1. Tm5Sb3 (P63/mcm): r2SCAN+rVV10 energy above the hull (EAH) 0.0 meV atom⁻¹, electronic DOS g(E_F) 0.67 per eV per atom, bare electronic specific heat coefficient γ 12.72 mJ/(mol K²), density ρ 9.79 g/cm^3, total moment (4f moments not included) 0.74 μB per formula unit, spin-orbit-corrected formation energy per atom -1.041 eV atom⁻¹
2. monoclinic LaPd3Sn2 (C2/m): r²SCAN energy above the hull (EAH) 35 meV atom⁻¹, energy of cohesion 4.57 eV atom⁻¹, electronic DOS g(E_F) 0.49 per eV per atom, bare electronic specific heat coefficient γ 6.84 mJ/(mol K²), density ρ 9.06 g/cm^3, spin-orbit-corrected formation energy per atom -0.774 eV atom⁻¹
3. Bi2RuScO6 (P4/mmm): PBEsol+DMFT linear specific heat coefficient γ 28.52 mJ/(mol K²)
4. hexagonal CaPtSb (P-6m2): r²SCAN energy above the hull (EAH) 51 meV atom⁻¹, energy of cohesion 4.47 eV atom⁻¹, electronic DOS g(E_F) 0.38 per eV per atom, bare electronic specific heat coefficient γ 2.73 mJ/(mol K²), density ρ 8.20 g/cm^3, spin-orbit-corrected formation energy per atom -1.006 eV atom⁻¹